{"formula": "La5In2Ga", "sg": "Pbam, no. 55", "xc": "DFT-r2SCAN", "number of 5d electrons per lanthanum atom in filled states": 2.2, "DOS-weighted average of E − EF over occupied La 5d states [eV]": -1.36, "number of 4f electrons per lanthanum atom in filled states": 0.1, "DOS-weighted average of E − EF over occupied La 4f states [eV]": -0.79, "number of 5s electrons per indium atom in filled states": 1.2, "DOS-weighted average of E − EF over occupied In 5s states [eV]": -5.15}
{"formula": "LaNi2Ir", "sg": "R-3m, no. 166", "xc": "DFT-r2SCAN", "number of 5d electrons per iridium atom in filled states": 8.1, "DOS-weighted average of E − EF over occupied Ir 5d states [eV]": -2.95}
{"formula": "CoPtCuGa", "sg": "F-43m, no. 216", "xc": "DFT-r2SCAN", "number of 4s electrons per gallium atom in filled states": 1.2, "DOS-weighted average of E − EF over occupied Ga 4s states [eV]": -7.75, "number of 4p electrons per gallium atom in filled states": 2.6, "DOS-weighted average of E − EF over occupied Ga 4p states [eV]": -4.37}
{"formula": "K2NpTa3O12", "sg": "R-3m, no. 166", "xc": "DFT-r2SCAN", "number of 3p electrons per potassium atom in filled states": 6.0, "occupied K 3p band center relative to the valence band maximum [eV]": -12.39, "number of 6d electrons per neptunium atom in filled states": 1.7, "occupied Np 6d band center relative to the valence band maximum [eV]": -3.72, "number of 5f electrons per neptunium atom in filled states": 3.5, "occupied Np 5f band center relative to the valence band maximum [eV]": -2.44}
{"formula": "Ti2Pd3Ag", "sg": "P4mm, no. 99", "xc": "DFT-r2SCAN", "number of 3d electrons per titanium atom in filled states": 2.7, "DOS-weighted average of E − EF over occupied Ti 3d states [eV]": -2.13, "number of 4d electrons per palladium atom in filled states": 9.3, "DOS-weighted average of E − EF over occupied Pd 4d states [eV]": -3.38, "number of 4d electrons per silver atom in filled states": 9.7, "DOS-weighted average of E − EF over occupied Ag 4d states [eV]": -5.26}
{"formula": "CoPd3", "sg": "P4/mmm, no. 123", "xc": "DFT-r2SCAN", "number of 3d electrons per cobalt atom in filled states": 7.6, "DOS-weighted average of E − EF over occupied Co 3d states [eV]": -2.84, "number of 4d electrons per palladium atom in filled states": 9.3, "DOS-weighted average of E − EF over occupied Pd 4d states [eV]": -2.81}
{"formula": "Tc3Te4Cl", "sg": "P-1, no. 2", "xc": "r2SCAN+rVV10", "number of 3p electrons per chlorine atom in filled states": 5.5, "occupied Cl 3p band center relative to the valence band maximum [eV]": -3.20}
{"formula": "La2PdPt6B", "sg": "R-3m, no. 166", "xc": "DFT-r2SCAN", "number of 5d electrons per lanthanum atom in filled states": 2.0, "DOS-weighted average of E − EF over occupied La 5d states [eV]": -3.07, "number of 4f electrons per lanthanum atom in filled states": 0.2, "DOS-weighted average of E − EF over occupied La 4f states [eV]": -2.40, "number of 4d electrons per palladium atom in filled states": 9.2, "DOS-weighted average of E − EF over occupied Pd 4d states [eV]": -2.86}
{"formula": "IrAsS", "sg": "Pmn2_1, no. 31", "xc": "DFT-r2SCAN", "number of 5d electrons per iridium atom in filled states": 7.9, "occupied Ir 5d band center relative to the valence band maximum [eV]": -3.10, "number of 4s electrons per arsenic atom in filled states": 1.6, "occupied As 4s band center relative to the valence band maximum [eV]": -11.40, "number of 4p electrons per arsenic atom in filled states": 3.2, "occupied As 4p band center relative to the valence band maximum [eV]": -4.14}
{"formula": "KHoBeF6", "sg": "P2_1/m, no. 11", "xc": "DFT-r2SCAN", "number of 3p electrons per potassium atom in filled states": 6.0, "occupied K 3p band center relative to the valence band maximum [eV]": -9.17, "number of 5d electrons per holmium atom in filled states": 1.0, "occupied Ho 5d band center relative to the valence band maximum [eV]": -2.20, "number of 2p electrons per fluorine atom in filled states": 5.6, "occupied F 2p band center relative to the valence band maximum [eV]": -1.37}
{"formula": "CaZr2Pt2", "sg": "I4/mmm, no. 139", "xc": "DFT-r2SCAN", "number of 4d electrons per zirconium atom in filled states": 3.2, "DOS-weighted average of E − EF over occupied Zr 4d states [eV]": -2.58, "number of 5d electrons per platinum atom in filled states": 8.9, "DOS-weighted average of E − EF over occupied Pt 5d states [eV]": -4.33}
{"formula": "Na2AgPbF6", "sg": "R3, no. 146", "xc": "DFT-r2SCAN", "number of 2p electrons per fluorine atom in filled states": 5.7, "DOS-weighted average of E − EF over occupied F 2p states [eV]": -3.72}